DFT results

Compound	Symmetry	System	Functional	Remark	Result
CdAg₂GeTe₃Se	#8	-	r²SCAN	-	r2SCAN gap without the coupling 0.25 eV
SiS₂	#33	biaxially strained by +0.75% in the (001) plane	HSE06	-	lowest optical phonon at the zone centre (negative if imaginary) 90.17 cm⁻¹
FeOCl-type ZrNCl	-	-	r2SCAN+rVV10 shifted to the HSE06 gap	-	onset of direct absorption at 1 per μm 2.91 eV; calculated onset above band gap 0.00 eV; onset of direct absorption at 10 per μm 4.20 eV; direct absorption at 589 nm 0.00 per μm; efficiency of an ideal solar cell 0.5 μm thick by direct absorption 5.5 %
P63/mmc Li3As(10-11) on P-4m2 AlInAs2(100) [zincblende (110)]	-	-	r2SCAN+rVV10 with HSE06 band edges	-	valence offset (film less substrate) 0.03 eV; conduction offset (film less substrate) -0.28 eV
Zn₂MoHf₃	#65	-	r²SCAN	-	interband ε2 (3 eV) 21; interband ε2 (5 eV) 9.9
Al₁₅Au₃Cu₂La₅	#107	-	r²SCAN	-	density 5.93 g/cm³; energy above competing phases 1 meV/atom; cohesive energy 4.30 eV/atom; states at Fermi level 0.25 per eV per atom
C4H8N6	P21/c	-	r2SCAN+rVV10	-	energy above hull 265 meV/atom; cohesive energy 4.33 eV/atom; density 1.48 g/cm³
Ge2STe3	Cm	+1.6% biaxial strain in the (001) plane, other dimensions held	r2SCAN+rVV10	doubtful: a control may not isolate what it is meant to, or may not be quite as described	calculated band gap 0.30 eV